First-principles data

the thallium barium plutonium chloride TlBaPuCl6 (Cc) was studied in r2SCAN+U, where its average Bader volume of Tl equals 30.1 Å³, its average Bader volume of Ba equals 28.2 Å³, its average Bader volume of Pu equals 21.1 Å³ and its average Bader volume of Cl equals 31.5 Å³. Within r2SCAN, LaPtIn2 (Cmcm) is found to have an average Bader volume of La of 23.6 Å³, an average Bader volume of Pt of 27.3 Å³ and an average Bader volume of In of 24.4 Å³. Within r2SCAN, the Hf-Zr-Au compound HfZrAu (P4/mmm) is found to have an average Bader volume of Hf of 18.5 Å³, an average Bader volume of Zr of 17.0 Å³ and an average Bader volume of Au of 25.2 Å³. the Nb-V-Mo compound Nb2V5Mo4 (P-1) was studied in r2SCAN, where its average Bader volume of Nb equals 16.4 Å³, its average Bader volume of V equals 12.4 Å³ and its average Bader volume of Mo equals 17.4 Å³.